DFT results

With r2SCAN, we obtain for Ag<sub>2</sub>In<sub>3</sub>Sn<sub>4</sub> [C2/m] an interband contribution to ε<sub>2</sub> at 0.5 eV of 157, an interband contribution to ε<sub>2</sub> at 0.75 eV of 116, an interband contribution to ε<sub>2</sub> at 1 eV of 76, an interband contribution to ε<sub>2</sub> at 1.25 eV of 48, an interband contribution to ε<sub>2</sub> at 1.5 eV of 32 and an interband contribution to ε<sub>2</sub> at 2 eV of 21.